Pb2RbAsBr2 (#187) was studied in PBE, where its unit-cell volume equals 208.4 Å³, its number of formula units Z equals 1 and its volume per atom equals 34.73 Å³. RbYCdN$_2$ (P222) was studied in PBEsol, where its conventional cell volume equals 239.0 Å³ and its number of formula units Z equals 2. Within MACE-MPA-0 (machine-learned potential), Cd$_2$SnMgO$_4$ (P4mm) is found to have a unit cell volume (8 atoms) of 117.3 Å³ and a volume per atom of 14.66 Å³. cubic barium titanium oxide (Pm$\bar{3}$m) was studied in PBEsol, where its unit cell volume (5 atoms) equals 62.98 Å³ and its volume per atom equals 12.60 Å³. Within r2SCAN, YLaO$_3$ (R32) is found to have a unit cell volume (hexagonal axes, Z = 6) of 480.9 Å³ and a volume per atom of 16.03 Å³. Cu$_2$Al$_3$ (P$\bar{3}$m1) was studied in MACE-MPA-0 (machine-learned potential), where its unit cell volume equals 74.16 Å³, its number of atoms in the cell equals 5 and its volume per atom equals 14.83 Å³. Within r2SCAN, Ba$_2$Sc$_8$Co$_3$Ir$_5$ (I4/mmm) is found to have a cell volume (36 atoms) of 748.4 Å³ and a volume per atom of 20.79 Å³. NaBiHf$_2$O$_6$ (Fm$\bar{3}$m) was studied in r2SCAN, where its volume of the conventional unit cell (Z = 4) equals 540.0 Å³. RbMnN$_2$ (Cmce) was studied in r2SCAN, where its unit-cell volume (Z = 8) equals 544.6 Å³. AgZn2InSe4 (I-42m) was studied in SevenNet-0 (machine-learned potential), where its volume of the unit cell equals 420.5 Å³, its number of atoms in the cell equals 16 and its volume per atom equals 26.28 Å³. Within PET-OMat-S (machine-learned potential), AuCuSnBi (P3m1) is found to have a cell volume V (4 atoms) of 91.71 Å³ and a volume per atom of 22.93 Å³. Within PBEsol, Ni2Pd4Ge3 (Amm2) is found to have a volume of the unit cell (18 atoms) of 247.8 Å³. Within r²SCAN+rVV10, Hg2Mo3IBr7 (P-1) is found to have a unit cell volume of 768.6 Å³ and a number of atoms in the cell of 26. NaCl (common salt) was studied in r2SCAN, where its volume of the unit cell (Z = 4) equals 174.3 Å³. Within PBEsol+SOC, Ag$_3$Cd (Pm$\bar{3}$m) is found to have a unit cell volume (Z = 1) of 69.25 Å³ and a volume per atom of 17.31 Å³. Within r2SCAN, orthorhombic vanadium(III) orthophosphate (Cmcm) is found to have a unit cell volume of 256.8 Å³ and a number of formula units Z of 4. ScPt2 (Immm) was studied in r2SCAN, where its cell volume equals 99.42 Å³ and its number of formula units Z equals 2. Within r2SCAN, YAu2Sb (I4/mmm) is found to have a volume of the unit cell of 174.5 Å³ and a number of atoms in the cell of 8. RbCu$_3$S$_2$ (C2/m) was studied in PBEsol, where its unit cell volume equals 431.0 Å³ and its number of atoms in the cell equals 24. Within LDA, baddeleyite-type titanium(IV) oxide (P2$_1$/c) is found to have a volume of the conventional unit cell (Z = 4) of 111.4 Å³. Within PBE, LuInGa2O6 (P-3m1) is found to have a unit-cell volume (10 atoms) of 122.7 Å³. Pd$_2$GeSi (Pmc2$_1$) was studied in PET-MAD-S 1.6 (machine-learned potential), where its unit cell volume equals 124.0 Å³ and its number of formula units Z equals 2. AlB$_3$N$_4$ (Pm) was studied in PBEsol, where its conventional cell volume (8 atoms) equals 60.16 Å³. Ni3Cu2 (R-3m) was studied in r2SCAN, where its unit-cell volume (hexagonal axes) equals 162.8 Å³ and its number of formula units Z equals 3.